Calculated properties

Mg4Pb2SSe5 [P3m1, #156]; PET-OMat-S (machine-learned potential); volume of the conventional unit cell 359.5 Å³; number of formula units Z 1; volume per atom 29.96 Å³
Ag5NBr2 [R-3m, #166]; r²SCAN; volume of the conventional unit cell (hexagonal axes, 24 atoms) 500.6 Å³
Ni15ScLa47N [Cm, #8]; r²SCAN; unit-cell volume (Z = 2) 3869 Å³; volume per atom 30.23 Å³
RuNiCu [Imm2]; DFT-LDA; cell volume 68.89 Å³; number of atoms in the cell 6
WAlLa2N5 [P1, #1]; r²SCAN; conventional cell volume (Z = 8) 1109 Å³
NiPtGeSi [Pmn21, #31]; MACE-MPA-0 (machine-learned potential); conventional cell volume (Z = 2) 116.3 Å³
SnSc10SiSe8 [P4/m, #83]; GGA-PBEsol; conventional cell volume (20 atoms) 404.7 Å³
CsAgCdSe2 [Cmme]; r²SCAN+rVV10; volume of the conventional unit cell (20 atoms) 603.6 Å³
TcIr [Pmma]; r²SCAN; conventional cell volume (4 atoms) 56.28 Å³
GaAuO2 [R-3m, #166]; GGA-PBEsol; conventional cell volume (hexagonal axes) 143.8 Å³; number of atoms in the cell 12; volume per atom 11.98 Å³
Co5Ge [P2/m, #10]; MACE-MPA-0 (machine-learned potential); volume of the conventional unit cell 67.65 Å³; number of formula units Z 1
MnAu2 [C2/m, #12]; r²SCAN+rVV10; cell volume 98.61 Å³; number of atoms in the cell 6